Within r²SCAN, La2AgZn16 (R3m) is found to have a reflectance trough wavelength of 630 nm and a dip reflectance of 64 %.
Within r²SCAN, Ni$_{3}$Ga$_{2}$S$_{2}$ (R$\bar{3}$m) is found to have a reflectance trough wavelength of 420 nm and a dip reflectance of 39 %.
BaCaIrGa (R3m) was studied in r2SCAN+rVV10, where its reflectance trough wavelength equals 570 nm and its dip reflectance equals 40 %.
La$_{2}$Pt$_{3}$ZnGe$_{4}$ (P$\bar{4}$m2) was studied in r²SCAN, where its reflectance trough wavelength equals 620 nm and its dip reflectance equals 41 %.
Y$_{5}$Pt$_{2}$Sb (I4/mcm) was studied in r²SCAN, where its reflectance trough wavelength equals 500 nm and its dip reflectance equals 33 %.
Within r²SCAN, AgAl (Pmmn) is found to have a reflectance trough wavelength of 400 nm and a dip reflectance of 66 %.
BaMgAgAl (R3m) was studied in r²SCAN, where its reflectance trough wavelength equals 480 nm and its dip reflectance equals 38 %.
Within r²SCAN, PaRh3H (Pm-3m) is found to have a reflectance trough wavelength of 620 nm and a dip reflectance of 38 %.
Within r²SCAN, HfGeSi (Cmcm) is found to have a reflectance trough wavelength of 520 nm and a dip reflectance of 50 %.
HfTiCSe (R3m) was studied in r²SCAN, where its reflectance trough wavelength equals 480 nm and its dip reflectance equals 33 %.
Ti2Pd2Cu3 (C2/m) was studied in r²SCAN, where its reflectance trough wavelength equals 580 nm and its dip reflectance equals 50 %.
Within r²SCAN, SrInSn4 (F-43m) is found to have a reflectance trough wavelength of 500 nm and a dip reflectance of 72 %.
Within r²SCAN, Sr2AlSi (Amm2) is found to have a reflectance trough wavelength of 540 nm and a dip reflectance of 35 %.
Within r²SCAN, Ra$_{2}$AmIrO$_{6}$ (Fm$\bar{3}$m) is found to have a reflectance trough wavelength of 660 nm and a dip reflectance of 0.0 %.
Within r²SCAN, CuScTiS4 (Imma) is found to have a reflectance trough wavelength of 420 nm and a dip reflectance of 24 %.
Within r2SCAN+rVV10, La$_{4}$SnAs$_{2}$S (P2/m) is found to have a reflectance trough wavelength of 630 nm and a dip reflectance of 31 %.
MgIn3Bi2 (I41/amd) was studied in r2SCAN+rVV10, where its reflectance trough wavelength equals 400 nm and its dip reflectance equals 68 %.
Rb$_{2}$Mg$_{5}$Tl$_{3}$ (I4/mmm) was studied in r²SCAN, where its reflectance trough wavelength equals 490 nm and its dip reflectance equals 56 %.
Within r²SCAN, Sc6WBi2 (P-62m) is found to have a reflectance trough wavelength of 520 nm and a dip reflectance of 42 %.
Within r²SCAN, Rh$_{8}$Pt$_{3}$ (C2/m) is found to have a reflectance trough wavelength of 400 nm and a dip reflectance of 75 %.
ZrRu$_{4}$Zn$_{2}$Ge (P4/mmm) was studied in r²SCAN, where its reflectance trough wavelength equals 580 nm and its dip reflectance equals 41 %.
Within r²SCAN, Ag$_{2}$Zn$_{2}$Al (C2/c) is found to have a reflectance trough wavelength of 740 nm and a dip reflectance of 56 %.
Within r²SCAN, Sc$_{2}$RuPt (Fm$\bar{3}$m) is found to have a reflectance trough wavelength of 420 nm and a dip reflectance of 35 %.
Within r²SCAN, SrMg$_{2}$Sn$_{2}$ (P4/nmm) is found to have a reflectance trough wavelength of 450 nm and a dip reflectance of 49 %.
Within r²SCAN, ScZrRuPd (F$\bar{4}$3m) is found to have a reflectance trough wavelength of 410 nm and a dip reflectance of 40 %.
Within r²SCAN, Ga$_{3}$Ge (I4/mmm) is found to have a reflectance trough wavelength of 670 nm and a dip reflectance of 86 %.
LaPtAuCd$_{2}$ (I4mm) was studied in r²SCAN, where its reflectance trough wavelength equals 460 nm and its dip reflectance equals 38 %.
CaNi6P4 (P-6m2) was studied in r²SCAN, where its reflectance trough wavelength equals 400 nm and its dip reflectance equals 36 %.
CaIrGe (P21/c) was studied in r²SCAN, where its reflectance trough wavelength equals 520 nm and its dip reflectance equals 42 %.
Within r²SCAN, Mn$_{2}$Co$_{2}$Ni$_{2}$InAl (P$\bar{4}$m2) is found to have a reflectance trough wavelength of 460 nm and a dip reflectance of 39 %.
TaPd$_{4}$Cu (C2/m) was studied in r²SCAN, where its reflectance trough wavelength equals 480 nm and its dip reflectance equals 53 %.
Within r²SCAN, Sr$_{2}$ZnSi (Amm2) is found to have a reflectance trough wavelength of 400 nm and a dip reflectance of 37 %.